When electrons in HgCdSe2 in P3m1 is calculated with HSE06 + spin-orbit coupling, the Seebeck coefficient S at T = 600 K and doping concentration 1e+18 cm⁻³ is -224 uV/K and the Seebeck coefficient S at T = 600 K and doping concentration 1e+19 cm⁻³ is -87 uV/K.
We ran r²SCAN + spin-orbit coupling on hole-type charge carriers in TlSbF6 in R-3m, no. 166 and found that its Seebeck coefficient S at T = 600 K and doping concentration 1e+18 cm⁻³ is 808 uV/K, its Seebeck coefficient S at T = 600 K and doping concentration 1e+19 cm⁻³ is 610 uV/K, its Seebeck coefficient S at T = 600 K and doping concentration 1e+20 cm⁻³ is 411 uV/K and its Seebeck coefficient S at T = 600 K and doping concentration 1e+21 cm⁻³ is 211 uV/K.